When double perovskite cesium silver indium bromide is calculated with r2SCAN+rVV10, the volume of the conventional unit cell is 1316 Å³ and the number of atoms in the cell is 40.
When CoNi3Si8 (Pm-3m) is calculated with PBE, the volume of the conventional unit cell (Z = 1) is 158.1 Å³.
We ran HSE06 on RaPdH3 (I4/mmm) and found that its cell volume (Z = 4) is 293.8 Å³.
We ran SevenNet-0 (machine-learned potential) on LiHO (Pmc21) and found that its cell volume V is 99.45 Å³ and its number of formula units Z is 4.